DFT results

formula	symmetry	case	method	remark	result
Bi3In4S10	P-1	substitutional Br on the S site (BrS), 2i site at (0.37, 0.52, 0.9), under the growth conditions most favorable for the defect	r2SCAN with HSE06 band edges	-	ΔEf(q = +1) with the Fermi energy at the VBM -0.51 eV; ΔEf(q = -1) with the Fermi energy at the VBM 2.21 eV
SrY2Si3O10	P-1	substitutional Zr on the Y site (ZrY), 2i site at (0.34, 0.24, 0.69), under the growth conditions most favorable for the defect	r2SCAN with HSE06 band edges	-	ΔEf(q = +1) with the Fermi energy at the VBM -3.93 eV; ΔEf(q = 0) with the Fermi energy at the VBM 1.55 eV; ΔEf(q = -1) with the Fermi energy at the VBM 7.80 eV; ΔEf(q = -2) with the Fermi energy at the VBM 14.16 eV; ΔEf(q = -3) with the Fermi energy at the VBM 21.14 eV
Be2SeS	I-42d	interstitial H, in the growth that favours it most	r2SCAN with HSE06 band edges	-	ΔEf(q = +1) with the Fermi energy at the VBM 0.87 eV; ΔEf(q = 0) with the Fermi energy at the VBM 3.24 eV; ΔEf(q = -1) with the Fermi energy at the VBM 4.66 eV
ferroelectric orthorhombic HfO2	-	interstitial Si atom (Si_i), under the most favorable growth conditions for the defect	r2SCAN with HSE06 band edges	-	ΔEf(q = +4) with the Fermi energy at the VBM -9.67 eV; ΔEf(q = +3) with the Fermi energy at the VBM -5.10 eV; ΔEf(q = 0) with the Fermi energy at the VBM 6.75 eV; ΔEf(q = -1) with the Fermi energy at the VBM 11.92 eV; ΔEf(q = -2) with the Fermi energy at the VBM 16.38 eV
delafossite AgRhO2	-	substitutional S on the O site (SO), under the most favorable growth conditions for the defect	r2SCAN with HSE06 band edges	-	ΔEf(q = 0) with the Fermi energy at the VBM 2.16 eV
chalcopyrite MgGeAs2	-	Ge-on-As antisite (GeAs), under the most favorable growth conditions for the defect	r2SCAN with HSE06 band edges	-	ΔEf(q = +2) with the Fermi energy at the VBM 2.07 eV; ΔEf(q = +1) with the Fermi energy at the VBM 1.60 eV; ΔEf(q = 0) with the Fermi energy at the VBM 1.46 eV; ΔEf(q = -1) with the Fermi energy at the VBM 2.09 eV
ordered Cd0.8Zn0.2Se	R3m	Se-on-Cd antisite (SeCd), 3a position (0, 0, 0.4), optimal growth conditions for forming this defect	r2SCAN+rVV10 with HSE06 band edges	-	ΔEf(q = +2) with the Fermi energy at the VBM 0.90 eV; ΔEf(q = +1) with the Fermi energy at the VBM 1.03 eV; ΔEf(q = 0) with the Fermi energy at the VBM 1.48 eV; ΔEf(q = -1) with the Fermi energy at the VBM 2.78 eV; ΔEf(q = -2) with the Fermi energy at the VBM 4.17 eV
Cu3P4S3Br3	Pnma	substitutional F on the Br site (FBr), 8d site (0.2, 0.05, 0.84), in equilibrium with the host's decomposition products	r2SCAN with HSE06 band edges	-	ΔEf(q = 0) with the Fermi energy at the VBM 1.53 eV; ΔEf(q = -1) with the Fermi energy at the VBM 4.35 eV
NdEr3S6	P21/m	Cl on S's site, site 2e at 0.48 0.25 0.11, in the growth that favours it most	r2SCAN with HSE06 band edges	further charges may be stable	ΔEf(q = +1) with the Fermi energy at the VBM -1.55 eV; ΔEf(q = 0) with the Fermi energy at the VBM 0.21 eV
Sb2Te3	C2/m	Te-on-Sb antisite (TeSb), 4i site at (0.24, 0, 0.68), under the growth conditions most favorable for the defect	r2SCAN+rVV10 with HSE06 band edges	-	ΔEf(q = +1) with the Fermi energy at the VBM 0.20 eV; ΔEf(q = -1) with the Fermi energy at the VBM 0.94 eV
wurtzite GaAs	P6_3mc	substitutional Ge on the As site (GeAs), under the most favorable growth conditions for the defect	r2SCAN with HSE06 band edges	-	ΔEf(q = 0) with the Fermi energy at the VBM 0.68 eV; ΔEf(q = -1) with the Fermi energy at the VBM 0.72 eV
rhombohedral LaOF	R-3m	interstitial O, in the growth that favours it most	r2SCAN with HSE06 band edges	further charges may be stable	ΔEf(q = -1) with the Fermi energy at the VBM 4.19 eV
MgHf2O5	Cmcm	Mg self-interstitial (Mg_i), under the most favorable growth conditions for the defect	r2SCAN with HSE06 band edges	further charges may be stable	ΔEf(q = +2) with the Fermi energy at the VBM -8.12 eV; ΔEf(q = +1) with the Fermi energy at the VBM -2.71 eV; ΔEf(q = 0) with the Fermi energy at the VBM 2.65 eV
Li3HoSb2	P-3m1	vacancy on the Sb sublattice (VSb), under the most favorable growth conditions for the defect	r2SCAN with HSE06 band edges	further charges may be stable	ΔEf(q = +2) with the Fermi energy at the VBM 1.36 eV; ΔEf(q = +1) with the Fermi energy at the VBM 0.76 eV; ΔEf(q = 0) with the Fermi energy at the VBM 0.89 eV
MgTi2O2(PO4)2	P21/c	Al on Mg's site, in the growth that favours it most	r2SCAN with HSE06 band edges	further charges may be stable	ΔEf(q = +1) with the Fermi energy at the VBM -3.47 eV; ΔEf(q = 0) with the Fermi energy at the VBM 0.39 eV
K2Zn(H2P2O7)2·2H2O	P-1	H self-interstitial (H_i), under the most favorable growth conditions for the defect	r2SCAN with HSE06 band edges	-	ΔEf(q = +1) with the Fermi energy at the VBM -2.22 eV
SrMg2S3	P-3m1	substitutional Ho on the Sr site (HoSr), under the most favorable growth conditions for the defect	r2SCAN with HSE06 band edges	further charges may be stable	ΔEf(q = +1) with the Fermi energy at the VBM -2.80 eV; ΔEf(q = 0) with the Fermi energy at the VBM 0.25 eV; ΔEf(q = -1) with the Fermi energy at the VBM 4.19 eV
CaP	P-62m	vacancy on the P sublattice (VP), Wyckoff site 4h, x = 1/3, y = 2/3, z = 0.2, optimal growth conditions for forming this defect	r2SCAN with HSE06 band edges	further charges may be stable	ΔEf(q = +1) with the Fermi energy at the VBM 0.29 eV
ordered Ba0.5Ca0.5CO3	P2_1/m	substitutional Li on the Ca site (LiCa), under the most favorable growth conditions for the defect	r2SCAN with HSE06 band edges	further charges may be stable	ΔEf(q = 0) with the Fermi energy at the VBM 1.09 eV; ΔEf(q = -1) with the Fermi energy at the VBM 2.72 eV
YTa3O9	P2_1/m	vacancy on the Y sublattice (VY), under the most favorable growth conditions for the defect	r2SCAN with HSE06 band edges	By its imaginary polar vibration the perfect crystal would distort at 0 K, and these numbers are for the undistorted form	ΔEf(q = +1) with the Fermi energy at the VBM 4.45 eV; ΔEf(q = 0) with the Fermi energy at the VBM 5.93 eV; ΔEf(q = -1) with the Fermi energy at the VBM 6.91 eV; ΔEf(q = -3) with the Fermi energy at the VBM 8.81 eV
CuInSiS4	I-4	vacancy on the In sublattice (VIn), under the most favorable growth conditions for the defect	r2SCAN with HSE06 band edges	further charges may be stable	ΔEf(q = +1) with the Fermi energy at the VBM 2.19 eV; ΔEf(q = -1) with the Fermi energy at the VBM 3.94 eV; ΔEf(q = -2) with the Fermi energy at the VBM 5.03 eV; ΔEf(q = -3) with the Fermi energy at the VBM 6.58 eV
SrAs	P-62m	substitutional N on the As site (NAs), 2e site at (0, 0, 0.3), most favorable growth conditions for the defect	r2SCAN+rVV10 with HSE06 band edges	further charges may be stable	ΔEf(q = 0) with the Fermi energy at the VBM 2.41 eV; ΔEf(q = -1) with the Fermi energy at the VBM 3.62 eV; ΔEf(q = -2) with the Fermi energy at the VBM 4.57 eV
Cu2O	Pn-3m	substitutional C on the O site (CO), under the most favorable growth conditions for the defect	r2SCAN with HSE06 band edges	-	ΔEf(q = -2) with the Fermi energy at the VBM 7.66 eV
TiSn2O4	P4_2/mbc	vacancy on the O sublattice (VO), 8g site at (0.34, 0.84, 0.25), under growth conditions most favorable to the defect	r2SCAN with HSE06 band edges	further charges may be stable	ΔEf(q = +2) with the Fermi energy at the VBM -0.42 eV; ΔEf(q = +1) with the Fermi energy at the VBM 0.31 eV